formula, functional, smallest same-spin direct gap from G0W0 on top of HSE06 [eV], "CBM exchange splitting (G0W0, HSE06 starting point) [eV]", Eg (G0W0/HSE06) [eV], valence band edge spin splitting (HSE06+G0W0) [eV], observed
delafossite CuCrO2, G0W0 from HSE06, 3.52, 0.00, 3.32, 0.00, band gap = 3.2 eV